First-principles data

We ran PBEsol+DMFT on Re₄Fe₂PtNi₃ (P4mm, No. 99) (with the lattice vectors of Mn₄Fe₂PtNi₃) and found that its largest lasting moment of a d shell in the paramagnet is 1.644 μB and its largest instantaneous moment of a d shell is 2.165 μB.

When ScRuZn₅ (P4/mmm, No. 123) is calculated with PBEsol+DMFT, the largest lasting moment of a d shell in the paramagnet is 0.109 μB, the largest instantaneous moment of a d shell is 1.302 μB and the mass enhancement of the quasiparticles is 1.058.

When BaRh2Sn (P63/mmc) (-3% biaxial strain in the (10-10) plane) is calculated with PBEsol+DMFT, the largest lasting moment of a d shell in the paramagnet is 0.061 μB, the largest instantaneous moment of a d shell is 1.091 μB and the mass enhancement of the quasiparticles is 1.139.

When NiCuSn (Imma, No. 74) (4.5 GPa) is calculated with PBEsol+DMFT, the largest lasting moment of a d shell in the paramagnet is 0.106 μB, the largest instantaneous moment of a d shell is 0.973 μB and the mass enhancement of the quasiparticles is 1.335.

We ran PBEsol+DMFT on ScAsRu₂O₆ (C2/m, No. 12) and found that its largest lasting moment of a d shell in the paramagnet is 0.370 μB, its largest instantaneous moment of a d shell is 1.541 μB and its mass enhancement of the quasiparticles is 1.360.

We ran PBEsol+DMFT on MnZnF₄ (P1̄, No. 2) (remark: not the ground state) and found that its largest lasting moment of a d shell in the paramagnet is 4.919 μB and its largest instantaneous moment of a d shell is 4.927 μB.

We ran PBEsol+DMFT on Au₂CrO₂ (P3̄m1, No. 164) ((0001) plane strained biaxially by +1%) and found that its largest lasting moment of a d shell in the paramagnet is 2.853 μB and its largest instantaneous moment of a d shell is 3.023 μB.

We ran PBEsol+DMFT on FeCoAl₂ (I4₁/amd, No. 141) and found that its largest lasting moment of a d shell in the paramagnet is 0.469 μB, its largest instantaneous moment of a d shell is 1.661 μB and its mass enhancement of the quasiparticles is 1.560.

We ran PBEsol+DMFT on Pd6CuNiZn4 (I4/mmm) and found that its largest lasting moment of a d shell in the paramagnet is 0.770 μB and its largest instantaneous moment of a d shell is 1.015 μB.

We ran PBEsol+DMFT on NiTaF₆ (P4/mmm, No. 123) (P4/mmm configuration, 33% heteroatomic pairs) and found that its largest lasting moment of a d shell in the paramagnet is 1.931 μB and its largest instantaneous moment of a d shell is 1.949 μB.

When WRu₃Al₂ (P4/mmm, No. 123) ((100) plane strained biaxially by -1%) is calculated with PBEsol+DMFT, the largest lasting moment of a d shell in the paramagnet is 0.030 μB, the largest instantaneous moment of a d shell is 1.478 μB and the mass enhancement of the quasiparticles is 1.083.

We ran PBEsol+DMFT on Ta10FeCo (I4/mmm) and found that its largest lasting moment of a d shell in the paramagnet is 0.375 μB, its largest instantaneous moment of a d shell is 1.825 μB and its mass enhancement of the quasiparticles is 1.118.